| crystal | space group | case | theory | remark | binding energy (positive if they attract) (Te_Si(0) + C_i(0) → Te_Si–C_i(0)) [eV] |
|---|---|---|---|---|---|
| diamond cubic Si | Fd-3m | Te on Si's site next to interstitial C | HSE06 | the host may rearrange around Te_Si–C_i(0) | 1.65 |